Computed values

When cubic Ba6Lu6RhPd24Zn8 (Pm-3m) is calculated with r2SCAN, the energy of formation is -0.72 eV/atom. When β-Mo2N is calculated with r2SCAN+DMFT at 600 K, paramagnetic, the mass enhancement by DMFT is 1.13, the electronic heat capacity coefficient γ by DMFT, per formula unit is 5.2 mJ/(mol K²), the instantaneous local moment by DMFT is 1.717 μB, the lasting local moment by DMFT is 0.09 μB and the paramagnet's gap by DMFT is 0.0 eV. As measured, Mo2N (phase not stated) has a band gap of 0 eV (a metal, no gap). When loellingite FeAs2 (010) covered by tetragonal NbP (103) is calculated with r2SCAN+rVV10, the shortest distance across is 2.29 Å and the interface dipole is 0.03 eV. We ran r2SCAN with spin–orbit coupling on monoclinic TiS3 (P21/m) (remark: The undoped crystal's own electrons and holes change the coefficient by 10 μV/K or more up to 10¹⁹ per cm³ at 600 K and up to 10¹⁹ at 900 K, and the second set's often at heavier doping and lower temperature too. Those values hang on the gap, and on giving electrons and holes the same relaxation time. r2SCAN usually makes a gap too narrow. HSE06 gives these bands a gap of 1.08 eV) and found that its undoped conductivity over relaxation time (best conducting, 300 K) is 0.00029 ×10¹⁸ per Ω m s, its undoped conductivity over relaxation time (best conducting, 600 K) is 0.094 ×10¹⁸ per Ω m s, its undoped conductivity over relaxation time (best conducting, 900 K) is 0.89 ×10¹⁸ per Ω m s, its undoped conductivity over relaxation time (second, 300 K) is 0.00028 ×10¹⁸ per Ω m s, its undoped conductivity over relaxation time (second, 600 K) is 0.077 ×10¹⁸ per Ω m s and its undoped conductivity over relaxation time (second, 900 K) is 0.56 ×10¹⁸ per Ω m s. When orthorhombic ZnBeSe2 (Pmn21) (at a temperature of 300 K) is calculated with r2SCAN, the median free path (heat carriers) is 160 nm, the median speed (heat carriers) is 2.5 km/s and the median lifetime (heat carriers) is 56 ps. When a substitutional oxygen impurity at the arsenic site in orthorhombic ZnSiAsP (I212121) is calculated with r2SCAN with HSE06 band edges, the zero phonon line (electron capture at charge 0) is 0.97 eV, the relaxation energy (electron capture at charge 0) is 0.74 eV, the mean phonon energy (electron capture at charge 0) is 25 meV, the lower bound on the Huang Rhys factor (electron capture at charge 0) is 29.8 and the classical barrier to nonradiative capture (electron capture at charge 0) is 0.02 eV. We ran r2SCAN+rVV10 on orthorhombic Rb2CaPbBi2 (Ibam) and found that its energy above hull is 26 meV/atom, its cohesive energy is 2.62 eV/atom, its density is 5.55 g/cm³ and its formation energy with spin-orbit coupling is -0.593 eV/atom. When orthorhombic Ca(N3)2 (Fddd) is calculated with r2SCAN shifted to the HSE06 gap, the onset of direct absorption at 1 per μm is 5.31 eV, the calculated onset above band gap is 0.54 eV, the onset of direct absorption at 10 per μm is 5.41 eV, the direct absorption at 589 nm is 0.00 per μm and the efficiency of an ideal solar cell 0.5 μm thick by direct absorption is 0.0 %.